Calculated properties

ScPtIn (space group P-62m, #189) by r2SCAN → ρλ figure of merit along the worst transport axis 22.0 ×10⁻¹⁶ Ω m²
LiLuTeS (space group P3m1) by r2SCAN → r²SCAN energy gap without spin-orbit interaction 2.04 eV
ZnInF3 (space group Pm-3m, #221) by r2SCAN → constant-volume specific heat capacity at 298 K 0.487 J/(g K)
Ag3Cu3Sn2 (space group Pmmm, #47) by r2SCAN → bulk modulus K 102 GPa
Sr3TeO6 (space group P21/c, #14) by HSE06 → magnetic moment 0.00 Bohr magnetons per atom
Sc4SbS2 (space group Cmcm, #63) by r2SCAN → S 3p orbital occupancy per atom 4.7, centroid of the occupied S 3p PDOS (EF = 0) -5.59 eV
olivine-type Mg2GeSe4 by LDA → V/N 22.9 Å^3/atom
LaPt5 on CdZnTe2(110) by r2SCAN with HSE06 band edges (remark: this method failed its lab check) → n-type SBH 0.49 eV, p-type SBH 0.98 eV
YAlGeO5 (space group Pbam, #55) by PBEsol → V/N 10.6 Å^3/atom
Ba2Ag5Au3 (space group Ibam) by r2SCAN → ħω_p 3.21 eV, rms Fermi velocity ⟨v_F²⟩^(1/2) 6.30 ×10⁵ m/s, figure of merit ρ0λ 32.2 ×10⁻¹⁶ Ω m², plasma frequency along the direction where it is lowest 2.79 eV, maximum plasma energy ħω_p 3.41 eV, ρλ along the most favorable axis 28.6 ×10⁻¹⁶ Ω m²
theta-Al2O3, at 1.5 GPa by HSE06+BSE → n at 589 nm including e–h interaction 1.790 [lab value: Al2O3 (corundum, R-3c) at ambient pressure: refractive index = 1.76 (average value)]
Cs2Au2UTe4 (space group C2/m, #12) by HSE06 → calculated smallest direct gap 1.43 eV
TaPt3 (space group Pmmn, #59) by PBEsol+SOC → room-temperature resistivity 45.0 μΩ·cm
RbNaPtF6 (space group P312) by r2SCAN → E_f -2.32 eV atom⁻¹
AgBiS2 (space group R-3m), Bi on S's site, in the growth that favours it most by r2SCAN with HSE06 band edges (remark: further charges may be stable) → defect formation energy of the +3 charge state for EF at the valence band edge 1.18 eV, defect formation energy of the +2 charge state for EF at the valence band edge 1.61 eV, defect formation energy of the 0 charge state for EF at the valence band edge 2.51 eV, defect formation energy of the -1 charge state for EF at the valence band edge 2.53 eV
GaCrV3Se8 (space group R3m, #160) by r2SCAN → nearest-neighbour bond length d(Ga–Se) 2.42 Å, nearest-neighbour bond length d(V–Se) 2.45 Å, nearest-neighbour bond length d(Cr–Se) 2.50 Å